| Crystal | Symmetry | Theory | Magnetic moment per formula unit [μB] |
|---|---|---|---|
| Sc4Co3Zn | P4/mmm | r2SCAN meta-GGA | 1.58 |